crystal  symmetry  functional  avg. Bader vol. (Y) [Å^3]  avg. Bader vol. (Zr) [Å^3]  avg. Bader vol. (Pt) [Å^3]
Y₃ZrPt₁₂ intermetallic  P4/mmm  r²SCAN  12.1  11.4  18.6